First-principles data

1. ZrN in P63/mmc: PET-OMAD-S (machine-learned potential) cell volume 46.93 Å³, number of formula units Z 2
2. ZnFe2Y in R3m: DFT (r2SCAN) (remark: doubtful) volume of the unit cell (hexagonal axes, Z = 3) 213.4 Å³
3. CrLaTeO6 in P-31c: DFT (PBEsol) cell volume (18 atoms) 238.5 Å³
4. Ag2Cu2Ca in I4/mmm: DFT (r2SCAN) cell volume V (10 atoms) 186.7 Å³
5. ZnCu2Y in Pnma: MACE-MPA-0 (machine-learned potential) unit cell volume 275.6 Å³, number of formula units Z 4
6. PtU2C2 in I4/mmm: DFT (PBEsol) volume of the conventional unit cell (10 atoms) 149.9 Å³, volume per atom 14.99 Å³
7. GeAs2S5 in P21/c: r²SCAN+rVV10 unit cell volume (32 atoms) 791.4 Å³
8. U2Tl3RbSe6 in C2/m: r²SCAN+rVV10 unit cell volume (24 atoms) 752.9 Å³, volume per atom 31.37 Å³
9. Sn4Ag4Ho3 in Immm: DFT (r2SCAN) volume of the unit cell (22 atoms) 503.6 Å³, volume per atom 22.89 Å³
10. wurtzite InAs: DFT (PBEsol) unit cell volume (4 atoms) 112.9 Å³
11. NS2 in P42nm: r²SCAN+D3(BJ) unit cell volume (Z = 8) 464.8 Å³
12. SnIn2Te in I-42d: N12 unit cell volume (Z = 4) 584.5 Å³, volume per atom 36.53 Å³